Computed values

When TlZnF3 in Pm-3m is calculated with DFT-HSE06, the unit cell volume (5 atoms) is 72.00 Å³.

When K3AgCl4 in Pm-3m is calculated with DFT-PBEsol, the conventional cell volume is 218.4 Å³, the number of formula units Z is 1 and the volume per atom is 27.30 Å³.

We ran DFT-PBE on BaSrTi2O6 in P4/mmm and found that its conventional cell volume (10 atoms) is 126.5 Å³.

We ran PET-MAD-S 1.6+D3(BJ) (machine-learned potential) on In2Ga3As5 (indium gallium arsenide) in #119 and found that its unit-cell volume is 492.2 Å³ and its number of atoms in the cell is 20.

When Ge3Sn in #11 is calculated with GFN1-xTB (tight binding), the cell volume V is 208.4 Å³ and the number of atoms in the cell is 8.

We ran LAK on MgO (magnesium oxide) and found that its unit cell volume (8 atoms) is 74.14 Å³.

We ran DFT-PBEsol on Ge4Se5S in #12 and found that its unit-cell volume (20 atoms) is 434.2 Å³.

We ran DFT-r2SCAN on intermetallic SrMg3In in #12 and found that its unit cell volume (Z = 8) is 1126 Å³.